* C2H5CdN3O5S [P-1], (1-12) surface, ending in O over HO: r2SCAN+rVV10 out-of-plane displacement of outer oxygen atoms (positive away from the slab centre) -0.13 Å
* C12H26Cl2N2O4Pd [#2]: r2SCAN+rVV10 Bader volume averaged over N sites 9.0 Å³, Bader volume averaged over H sites 5.8 Å³, Bader volume averaged over Pd sites 16.2 Å³, Bader volume averaged over C sites 7.3 Å³, Bader volume averaged over O sites 13.0 Å³, Bader volume averaged over Cl sites 29.5 Å³
* PbRuF6 [#2]: HSE06 computed bandgap energy 2.2 eV
* Ta5As4 [#87]: r2SCAN pressure shift rate of the highest-frequency vibrational mode 2.7 cm-1/GPa, mode Grüneisen parameter γ of the highest optical phonon 1.44, minimum of −∂ln ωi/∂ln V over modes with ωi ≥ 50 cm-1 0.1, bulk modulus of elasticity 137 GPa
* Fe14IrGa [#65]: r2SCAN magnitude of the Ir spin magnetic moment with spin-orbit coupling 0.76 μB, total spin mag. moment incl. SO coupling 38.33 μB per formula unit
* RuCoCu2Al4 [#99]: PBEsol+DMFT maximum long-time d-shell magnetic moment in the paramagnetic phase 0.218 μB, max. d-shell μ_inst 1.336 μB
* 1T-vanadium ditelluride [#164], AFM stacking of FM (10-10) layers: MS-PBEl electronic density of states near the Fermi level (within about 0.4 eV) 0.579 states/eV per atom, maximum spin magnetic moment on a single atom 1.505 μB
* VNb4O12 [#1], Mo on the Nb site (Mo_{Nb}) (site 2 of 4), 1/8 substitution: PBEsol computed HOMO-LUMO gap 0.088 eV
* zirconium diphosphide [#62]: r2SCAN + SOC (remark: The undoped crystal's own electrons and holes change the coefficient by 10 μV/K or more up to 10²¹ per cm³ at 300 K, up to 10²¹ at 600 K and up to 10²¹ at 900 K, and the second set's often at heavier doping and lower temperature too. Those values, of which some even have their sign reversed, hang on the overlap, and on giving electrons and holes the same relaxation time. r2SCAN can close a real gap. HSE06 gives these bands no gap) undoped electrical conductivity over relaxation time at 300 K 100 ×10¹⁸ per Ω m s, undoped electrical conductivity over relaxation time at 600 K 100 ×10¹⁸ per Ω m s, undoped electrical conductivity over relaxation time at 900 K 100 ×10¹⁸ per Ω m s
* MoSi2O7 [P21]: r2SCAN+rVV10 ρ 3.42 g/cm3, decomposition energy (negative if stable) 23 meV/atom, cohesion energy 6.20 eV/atom
* Ba2Y3S6 [#12]: r2SCAN+rVV10 (remark: metallic, and in good metals electrons carry most of the heat) ratio of bulk modulus to shear modulus 1.70, P-wave velocity VP 5.06 km s⁻¹, shear-wave speed cs 2.90 km s⁻¹, mean sound speed 3.22 km s⁻¹, Debye temperature θD 318 K, minimum lattice thermal conductivity κ_min 0.66 W/(m K)
* a-W25O75, P on the O site (P_{O}): HSE06 (remark: this method missed its lab check; a learned potential made the glass) σ[ε_vert(-1→0) − E_VBM] over sites 0.31 eV
* Cr2NiIr5 [I4/mmm]: r2SCAN mean atomic volume 13 Å³ per atom
* CaAs2O6 [#162], conduction electrons: r2SCAN + SOC (S²σ/τ)_max at T = 300 K 2.9 ×10¹⁰ W/(m K² s), (S²σ/τ)_max at T = 600 K 7.8 ×10¹⁰ W/(m K² s), (S²σ/τ)_max at T = 900 K 14 ×10¹⁰ W/(m K² s)
* Y5AlGe2 [#140]: r2SCAN absolute value of eQV_zz/h at the germanium nucleus 22.1 MHz, highest Ge NQR frequency 3.50 MHz
* CuGa5Te8 [C2]: r2SCAN+rVV10 effective hole mass parallel to a 0.26 m₀, hole effective mass along the b axis 0.65 m₀, m*h,∥c 2.4 m₀
* mercury monohydride [#70]: r2SCAN+rVV10 width of the energy range where the principal components of Re ε differ in sign 1.65 eV, interband ε2 averaged over 800–2500 nm 7.1
* SrCr2B6 [Immm]: r2SCAN shortest B–B distance 1.78 Å, shortest Cr–B bond length 2.18 Å, shortest Sr–B bond length 2.90 Å
* Ti(PO4)F [#15]: r2SCAN elastic constant C11 283 GPa, elastic constant C12 55.6 GPa, elastic constant C13 91.2 GPa, elastic constant C22 66.7 GPa, elastic constant C23 12.1 GPa, elastic constant C33 179 GPa
* SbS [#164]: vdW-DF-cx ρ 5.14 g/cm3, decomposition energy (negative if stable) 55 meV/atom, electronic DOS g(EF) 0.07 per eV per atom
* IrP3O9 [P-1]: r2SCAN pressure shift rate of the highest-frequency vibrational mode -0.8 cm-1/GPa, mode Grüneisen parameter γ of the highest optical phonon -0.01, minimum of −∂ln ωi/∂ln V over modes with ωi ≥ 50 cm-1 -0.25, bulk modulus of elasticity 23 GPa
* CaAgP [#189], Ca-on-Ag antisite defect (Ca_{Ag}): HSE06 ε(+1/0) − Ev 0.15 eV, Ec − ε(+1/0) 0.00 eV
* Rb2AmP4O12 [I-4]: HSE06 computed bandgap energy 2.0 eV
* BaSnNb2O8 [#2], neutral Nb-site vacancy (V_{Nb}), calculated in a cell of 36 atoms: PBEsol total spin magnetic moment of the cell 1 μB, maximum spin magnetic moment on a single atom 0.273 μB
* CsCl-type CuZr: LDA (VWN) electronic density of states near the Fermi level (within about 0.2 eV) 1.341 states/eV per atom, average vF 3.098 10⁵ m/s
* Cs3Pm3PuS8 [#166]: r2SCAN+rVV10 shortest Pu–S bond length 2.72 Å, shortest Pm–S bond length 2.82 Å, shortest Cs–S bond length 3.49 Å
* Ba2CaReO6 [#2]: r2SCAN energy above the convex hull 0.0 meV/atom, cohesion energy 5.85 eV/atom, ρ 6.75 g/cm3, SOC-corrected formation energy -2.777 eV/atom
* Sn5Se7 [#12]: r2SCAN+rVV10 ⟨q_Bader⟩(Sn) 1.09 e, ⟨q_Bader⟩(Se) -0.78 e
* CdZnGe2As4 [I-4], (001) surface, ending in half a plane of As over CdGe, from the bulk band edges: HSE06 surface electron affinity 4.5 eV
* alpha-Al2O3 [R-3c], S on O's site, in the growth that favours it most: r2SCAN with HSE06 band edges (remark: further charges may be stable) formation energy at the VBM for charge state +4 -2.40 eV, formation energy at the VBM for charge state +3 -0.97 eV, formation energy at the VBM for charge state +2 -0.07 eV, formation energy at the VBM for charge state +1 1.59 eV, formation energy at the VBM for charge state 0 3.58 eV
* ZrNi2Al3 [#191]: r2SCAN elastic constant C11 263 GPa, elastic constant C12 86.9 GPa, elastic constant C13 80.0 GPa, elastic constant C33 315 GPa, elastic constant C44 108 GPa
* a-Hf16.67Si16.67O66.67, Na interstitial (Na_{i}), average over sites, Fermi level at the valence band maximum, chemical potential of Na set to bcc metal: r2SCAN (remark: the same calculation in HSE06 failed its lab check; a learned potential made the glass) formation energy in charge state +1 -4.57 eV, formation energy in charge state 0 -0.36 eV